Computed values

## monoclinic InCrF4 (C2/c)
r²SCAN+U results
mean on-site force constant Φ_ii of In: 39 N/m
mean on-site force constant Φ_ii of Cr: 420 N/m
mean on-site force constant Φ_ii of F: 120 N/m

## α-HIO3
r²SCAN+rVV10 results
mean on-site force constant Φ_ii of H: 218 N/m
mean on-site force constant Φ_ii of I: 565 N/m
mean on-site force constant Φ_ii of O: 261 N/m